{"compound": "NbIr3", "space_group": "Pm-3m", "system": "+0.75% biaxial strain in the (001) plane", "method": "DFT-PBEsol", "remark": "without LO-TO splitting", "highest phonon wavenumber at q = 0 (without LO–TO splitting) [1/cm]": 168}
{"compound": "γ′-divanadium pentoxide", "space_group": "#62", "method": "r²SCAN+U", "formation energy [eV per atom]": -2.28, "measured": "V2O5 (Pmmn): formation enthalpy = -373 kcal/mol (298 K)"}